lanthanum palladium platinum germanide La3Pd2Pt2Ge4 (Immm)
functional: DFT (r2SCAN)
permittivity at 633 nm (ε1): 0.21
permittivity at 633 nm (ε2): 9.4

Y2Pt4Al3Sn (P-4m2)
functional: DFT (r2SCAN)
mean Bader charge (Y): 1.83 e
mean Bader charge (Pt): -2.38 e
mean Bader charge (Al): 1.86 e
mean Bader charge (Sn): 0.28 e

C13H18BrNO2 (P21)
functional: r²SCAN+rVV10
electron density of states mass: 12 m_e
effective density of conduction states at 300 K: 1e+21 per cm³
distance to the next conduction band: 0.00 eV
hole mass: 7.5 m_e
hole density of states mass: 5.3 m_e
effective density of valence states at 300 K: 3.1e+20 per cm³

tin silicide SnSi7 (Amm2), +2.25% uniaxial deformation along [001]
functional: DFT (r2SCAN)
longest distance from Si to its first shell of neighbours: 2.543 Å
mean transverse strain: -0.584 %

intermetallic Nb2Au (I4/mcm)
functional: DFT (r2SCAN)
volume: 18.3 Å³ per atom

strontium manganese oxide Sr3Mn2O6 (R-3c), T = 600 K
functional: r²SCAN+U
cubic forces at classical thermal displacements percent of harmonic: 20
four phonon percent of heat carrying phonons scattering: 8
tunnelling percent of conductivity: 20

CdZn2SSe2(100) surface (I-4m2), film thickness 10.0 Å
functional: DFT-PBEsol
surface energy: 0.40 J/m²

potassium manganese tin fluoride K2MnSnF6 (R-3)
functional: r²SCAN+U
electron mass (in the ab plane): 1.0 m_e
electron mass (along c): 2.6 m_e

Na3SbO3 (I-43m), interstitial Na, in the growth that favours it most
functional: r²SCAN with HSE06 band edges
formation energy with Fermi level in mid gap: 1.33 eV

FeCN2 (Cmcm)
functional: HSEsol
largest spin moment on one atom: 3.526 μB

Zr4Sn2CN (P-3m1)
functional: DFT (r2SCAN)
unscreened plasma energy of free electrons: 4.89 eV
least unscreened plasma energy over polarisations: 2.89 eV
lowest plasmon: 16.10 eV
sunlight absorbed by an opaque piece: 43 %
daylight through a 10 nm film: 25 %
width of hyperbolic range: 0.00 eV

francium phosphide Fr2P3 (Fmmm)
functional: r²SCAN+rVV10
volume: 36.7 Å³ per atom

orthorhombic CuS, n-type carriers
functional: r²SCAN+SOC
remark: The undoped crystal's own electrons and holes change the coefficient by 10 μV/K or more up to 10²¹ per cm³ at 300 K, up to 10²¹ at 600 K and up to 10²¹ at 900 K, and the second set's often at heavier doping and lower temperature too. Those values, of which some even have their sign reversed, hang on the overlap, and on giving electrons and holes the same relaxation time. r2SCAN can close a real gap. HSE06 gives these bands no gap
Seebeck coefficient at 600 K (doping 1e+18 per cm³): 16 μV/K
Seebeck coefficient at 600 K (doping 1e+19 per cm³): 16 μV/K
Seebeck coefficient at 600 K (doping 1e+20 per cm³): 16 μV/K
Seebeck coefficient at 600 K (doping 1e+21 per cm³): 18 μV/K

lithium strontium germanide LiSrGe2 (Pnma)
functional: DFT (r2SCAN)
states at the Fermi level: 0.25 per eV per atom

HfSiTe (P4/nmm)
functional: r²SCAN+rVV10
bulk modulus: 54 GPa

AgAl3As2Se2 (P-4m2), F on Se's site
functional: hybrid DFT (HSE06)
transition level above valence band (+1/-1): 1.04 eV
transition level below conduction band (+1/-1): 1.02 eV